Task: estimate the DFT (PBEsol) result for H substituting for O (site 1 of 2) in ScAlO3 perovskite (Pnma) (1 in 24).
Answer: M_tot per cell 1 μB and largest local spin magnetic moment μ_spin 0.290 μB

Task: estimate the r2SCAN + SOC result for TiMnAl2 (Cmcm).
Answer: magnetocrystalline anisotropy coefficient 0.22 MJ/m³, magnetocrystalline anisotropy (MCA) 0.085 meV per magnetic atom, anisotropy field Ba 1.1 T, magnetic hardness parameter κ 1.07, theoretical limit of the magnetic energy product (BH)_max 47 kJ/m³ and total spin magnetisation (μ₀M_spin) 0.49 T